| Crystal | Space group | System | Functional | Median speed (heat carriers along the best direction) [km/s] | Median lifetime (heat carriers along the best direction) [ps] |
|---|---|---|---|---|---|
| WMo3S8 | P-6m2 | at 600 K | r2SCAN+rVV10 | 2.9 | 21 |